{"formula": "alpha-SnO", "case": "indium dopant on a tin site paired with a sodium dopant on a tin site", "xc": "r2SCAN meta-GGA", "binding energy ((In_Sn-Na_Sn)^{2-} from In_Sn^{-} + Na_Sn^{-}, energy released on pairing) [eV]": -0.08}
{"formula": "BiIn4Sb3S4", "sg": "P1", "xc": "rVV10", "electron effective mass [m0]": 0.13}
{"formula": "C28H34N4O4", "sg": "P-1", "xc": "r²SCAN+rVV10", "effective mass of holes at 22° to the bc-plane normal [m0]": 2.5, "effective mass of holes in a direction inclined at 14° to [1−1−1] [m0]": 21}
{"formula": "Ru2SrO4", "sg": "I41/amd", "xc": "r2SCAN meta-GGA", "magnetic moment [μB per atom]": 0.57}
{"formula": "Fe4LuGe2", "sg": "Pnnm", "xc": "r2SCAN meta-GGA", "Fermi-level DOS projected onto Lu 5d orbitals (per eV per Lu atom)": 0.39, "Fermi-level DOS projected onto Lu 4f orbitals (per eV per Lu atom)": 0.003, "Fermi-level DOS projected onto Fe 3d orbitals (per eV per Fe atom)": 0.50, "Fermi-level DOS projected onto Ge 4s orbitals (per eV per Ge atom)": 0.018, "Fermi-level DOS projected onto Ge 4p orbitals (per eV per Ge atom)": 0.24}
{"formula": "Zr3Hg", "sg": "Pm-3n", "xc": "r2SCAN meta-GGA", "volume-normalized absorption cross section of a small nanosphere in water (400–700 nm) [μm²/μm³]": 16, "volume-normalized absorption cross section of a small nanosphere in water (700–1350 nm) [μm²/μm³]": 3.1}
{"formula": "La2ScP3", "sg": "P-3m1", "xc": "r2SCAN meta-GGA", "electric field gradient V_zz at La [×10²¹ V/m²]": -0.34, "EFG asymmetry parameter η at the La site": 0.00, "La quadrupolar coupling constant C_Q (absolute value) [MHz]": 1.69, "position of the highest-frequency peak in the lanthanum NQR spectrum [MHz]": 0.362, "electric field gradient V_zz at Sc [×10²¹ V/m²]": 0.20, "EFG asymmetry parameter η at the Sc site": 0.00}
{"formula": "ordered HgGe0.5Si0.5P2", "sg": "I-4", "xc": "HSE06 + SOC", "thermoelectric power of the undoped crystal parallel to the a axis at 900 K [μV K⁻¹]": -464, "Seebeck coefficient S_c of the undoped material at 900 K [μV K⁻¹]": -356}
{"formula": "SnAg2CaSe4", "sg": "I222", "xc": "r²SCAN+rVV10", "shear modulus of elasticity [GPa]": 8.0, "E-modulus [GPa]": 22.2, "lateral contraction ratio ν": 0.39, "crystal density [g/cm^3]": 5.52, "bulk modulus [GPa]": 30.4, "elastic anisotropy (universal index)": 3.9}
{"formula": "SnSe2/ZrNI heterobilayer", "xc": "r²SCAN+rVV10 with HSE06 band edges", "remark": "this method failed a lab check: barrier for holes", "barrier height for holes going from ZrNI to SnSe2 [eV]": 1.124}
{"formula": "LuScVFe3", "sg": "Cmc21", "case": "(130) surface", "xc": "r2SCAN meta-GGA", "work function Φ [eV]": 3.44}
{"formula": "PbHfO4", "sg": "Pmmm", "xc": "DFT (PBEsol)", "minimum optical phonon frequency ω_min at the Γ point (imaginary modes negative) [1/cm]": 44.15, "κ_l,avg (300 K) [W m-1 K-1]": 9.511, "average κ_L at 300 K (isotopically pure) [W m-1 K-1]": 9.531}